CaNd3ON3 in No. 123, temperature: 600, doping: 20; a constant relaxation time in PBE with spin-orbit coupling; CRTA Seebeck coefficient α at an n-type carrier density of 10²⁰ cm⁻³ and 600 K -93 uV/K; S (p-type, 10²⁰ cm⁻³, 600 K, constant τ) 187 uV/K
BaSn2As2 in No. 166, temperature: 600, doping: 20; a constant relaxation time in r2SCAN with spin-orbit coupling; CRTA Seebeck coefficient α at an n-type carrier density of 10²⁰ cm⁻³ and 600 K -142 uV/K; S (p-type, 10²⁰ cm⁻³, 600 K, constant τ) 141 uV/K